DFT results

orthorhombic In3Ga2P3As2 (Imm2, #44) (-1% biaxial strain in the (001) plane) was studied in r²SCAN (remark: without LO-TO splitting), where its maximum zone-center phonon frequency (no LO-TO splitting) equals 351 cm^-1.
Within r²SCAN, monoclinic AlNbO4 (aluminium niobate) (C2/m, #12) (remark: without LO-TO splitting) is found to have a maximum zone-center phonon frequency (no LO-TO splitting) of 1034 cm^-1.